Calculated properties

With HSE, we obtain for HfZrO4 (HZO) in I41/a, No. 88 a conventional cell volume (24 atoms) of 264.4 Å³.
Calculations on Hf2CN in P4/mmm with GGA-PBEsol yield a conventional cell volume of 47.05 Å³, a number of formula units Z of 1 and a volume per atom of 11.76 Å³.
Calculations on Ti6AlSnC2 in Fm-3m, No. 225 with LDA yield a conventional cell volume (Z = 4) of 564.6 Å³ and a volume per atom of 14.12 Å³.
Calculations on Sc4YAlN6 in Amm2, No. 38 with GGA-PBEsol yield a conventional cell volume of 272.6 Å³ and a number of formula units Z of 2.
Calculations on SrTeF6 in C2/m, No. 12 with GGA-PBEsol yield a conventional cell volume of 357.9 Å³, a number of formula units Z of 2 and a volume per atom of 22.37 Å³.
Calculations on Ca2Rh3Pt in R-3m with r²SCAN yield a conventional cell volume (hexagonal axes, 18 atoms) of 320.6 Å³.
Calculations on MoVO3F2 in Cmcm, No. 63 with PBE+U yield a conventional cell volume of 378.8 Å³ and a number of atoms in the cell of 28.
With r2SCAN+U, we obtain for Cs3MoO4 in P-1 a conventional cell volume of 362.9 Å³ and a number of formula units Z of 2.
With r²SCAN, we obtain for TiGeO4 in I-4m2, No. 119 a conventional cell volume (12 atoms) of 131.7 Å³.
With LDA, we obtain for SnGe3 in P3m1, No. 156 a conventional cell volume of 202.9 Å³, a number of formula units Z of 2 and a volume per atom of 25.36 Å³.
Calculations on Sc2TeS in R3m, No. 160 with r²SCAN yield a conventional cell volume (hexagonal axes) of 253.4 Å³ and a number of formula units Z of 3.
Calculations on Pb4Sn2Se5Te in P3m1, No. 156 with MACE-MPA-0 (machine-learned potential) yield a conventional cell volume of 362.1 Å³ and a number of atoms in the cell of 12.
Calculations on Al2MoO6 in P42/mnm, No. 136 with CHGNet 0.3.0 (machine-learned potential) yield a conventional cell volume (18 atoms) of 179.3 Å³.
With r²SCAN, we obtain for Ag3HS2 in R-3m, No. 166 a conventional cell volume (hexagonal axes) of 370.3 Å³, a number of formula units Z of 3 and a volume per atom of 20.57 Å³.
With r²SCAN, we obtain for Sc5NbRu6 in P-3m1, No. 164 a conventional cell volume of 193.8 Å³ and a number of atoms in the cell of 12.
Calculations on Zr4AgAu in P4/mmm, No. 123 with r²SCAN yield a conventional cell volume of 127.4 Å³ and a number of formula units Z of 1.
Calculations on K2UF6 (potassium hexafluorouranate(IV)) in P-62m, No. 189 with HSE yield a conventional cell volume (9 atoms) of 140.8 Å³.
With HSE12s, we obtain for SrPdSn2Si in I4mm, No. 107 a conventional cell volume (Z = 2) of 233.0 Å³.
Calculations on NaLiCO3 (lithium sodium carbonate) in P-62m, No. 189 with r²SCAN yield a conventional cell volume of 198.0 Å³ and a number of atoms in the cell of 18.
With r2SCAN+U, we obtain for CrPaRuO6 in P-31c, No. 163 a conventional cell volume of 207.0 Å³, a number of atoms in the cell of 18 and a volume per atom of 11.50 Å³.
Calculations on MgZn2Se3 in P-4m2, No. 115 with r²SCAN yield a conventional cell volume of 286.4 Å³ and a number of formula units Z of 2.
Calculations on Be3SiB2 in Ia-3, No. 206 with r2SCAN+rVV10 yield a conventional cell volume of 818.9 Å³ and a number of atoms in the cell of 96.
With r²SCAN, we obtain for Co3NiPt4 in P4/mmm, No. 123 a conventional cell volume of 106.7 Å³, a number of atoms in the cell of 8 and a volume per atom of 13.34 Å³.
Calculations on TaMo in Cmmm, No. 65 with LDA yield a conventional cell volume (Z = 2) of 63.98 Å³.
With r²SCAN, we obtain for palmierite-type barium orthovanadate a conventional cell volume (hexagonal axes) of 619.7 Å³ and a number of formula units Z of 3.
With r²SCAN, we obtain for PdAu2Bi3 in Cmcm, No. 63 a conventional cell volume (Z = 4) of 565.7 Å³.
Calculations on BeH2 (beryllium hydride) in I-43m, No. 217 with r²SCAN yield a conventional cell volume (Z = 12) of 363.6 Å³ and a volume per atom of 10.10 Å³.
With PET-MAD-S 1.6 (machine-learned potential), we obtain for Al5P2Sb3 in Imm2, No. 44 a conventional cell volume of 510.8 Å³, a number of atoms in the cell of 20 and a volume per atom of 25.54 Å³.
Calculations on Sn5Se2Te3 in R-3m with PET-OMat-S (machine-learned potential) yield a conventional cell volume (hexagonal axes, 30 atoms) of 921.4 Å³.
With HSE, we obtain for AgCuAl2S4 in I-4, No. 82 a conventional cell volume of 320.0 Å³ and a number of formula units Z of 2.
Calculations on Hf2NbBi in P4/mmm, No. 123 with AM05 yield a conventional cell volume (Z = 1) of 84.32 Å³ and a volume per atom of 21.08 Å³.
Calculations on CaSnCd2O4 in Pm, No. 6 with GGA-PBEsol yield a conventional cell volume of 133.0 Å³, a number of formula units Z of 1 and a volume per atom of 16.62 Å³.